First-principles data

At the DFT-r2SCAN level, cubic TiW₃ in Fm3̄m shows a ΔHf of 0.0 eV per atom. At the DFT-PBE level, FeTiTaO6 in P42nm shows a ΔHf of -2.4 eV per atom. According to DFT-PBEsol, cubic TiRuIrAl in F4̄3m has a ΔHf of -1.0 eV per atom. At the PET-OMat-S (machine-learned potential) level, rhombohedral TaVWC₂ in R3m shows a ΔHf of -0.4 eV per atom.